Ca2 Ni1 O6 Sb1 (P-1), double counting: following, bands: r2scan, kelvin: 600, wavelength: 633 | r2SCAN+DMFT at 600 K with no U on the anions (remark: as a metal, which may be false) | paramagnetic-phase gap from DMFT optics 0.0 eV | DMFT-calculated reflectivity R at λ = 633 nm 27 % | DMFT absorption coefficient at 633 nm 21.9 per μm | ratio of DMFT to DFT optical spectral weight up to 0.5 eV 22 % | α_sol (flat metal surface, DMFT) 77 % | visible light transmittance of a 10 nm metal film (DMFT) 58 %